Simulation summary

Calculations on ScRh$_{3}$(110) [Pm$\bar{3}$m] on SnO$_{2}$(110) [P4$_{2}$/mnm] with r2SCAN+rVV10 yield a shortest nearest-neighbor distance across the interface of 2.03 angstrom and an interface dipole of -2.13 eV.

With r2SCAN+rVV10, we obtain for SiO$_{2}$(10$\bar{1}$0) [P3$_{2}$21] on InPS$_{4}$(100) [I$\bar{4}$] a shortest nearest-neighbor distance across the interface of 2.07 angstrom.

Calculations on Co$_{2}$MnAl(110) [Fm$\bar{3}$m] on BP(110) [F$\bar{4}$3m] with r2SCAN+rVV10 yield a shortest nearest-neighbor distance across the interface of 2.07 angstrom and an interface dipole of -0.48 eV.

With r2SCAN+rVV10, we obtain for Bi$_{2}$Ru$_{2}$O$_{7}$(100) [Fd$\bar{3}$m] on WSi$_{2}$(001) [I4/mmm] a shortest nearest-neighbor distance across the interface of 1.64 angstrom.

With r2SCAN+rVV10, we obtain for Pt$_{2}$B(10$\bar{1}$0) [P6$_{3}$/mmc] on ScAl$_{3}$N$_{4}$(010) [Cm] [wurtzite (11-20)] a shortest nearest-neighbor distance across the interface of 1.43 angstrom and an interface dipole of 2.14 eV.

With r2SCAN+rVV10, we obtain for Pm-3m ScPt3(100) on C2/c SrGa4O7(110) a shortest nearest-neighbor distance across the interface of 1.96 angstrom and an interface dipole of 0.85 eV.

Calculations on Pm-3m LaZn(111) on R-3m NaRhO2(0001) with r2SCAN+rVV10 yield a shortest nearest-neighbor distance across the interface of 2.36 angstrom and an interface dipole of 2.42 eV.

Calculations on Mo$_{2}$B(001) [I4/mcm] on GaP(100) [F$\bar{4}$3m] with r2SCAN+rVV10 yield a shortest nearest-neighbor distance across the interface of 2.42 angstrom and an interface dipole of -1.04 eV.